Simulation summary

magnesium telluride (MgTe) [P63/mmc, hexagonal] by r2SCAN+rVV10 → unit-cell volume (8 atoms) 207.9 Å³
inverse Heusler CoMn2Si [F-43m, cubic] by DFT-r2SCAN (remark: doubtful) → unit cell volume (16 atoms) 179.1 Å³, volume per atom 11.20 Å³
Bi3Se4 [R-3m] by DFT-r2SCAN → cell volume V (hexagonal axes, 21 atoms) 634.2 Å³
CoCuLuSrO5 [P4mm, tetragonal] by DFT-r2SCAN → volume of the conventional unit cell 107.6 Å³, number of atoms in the cell 9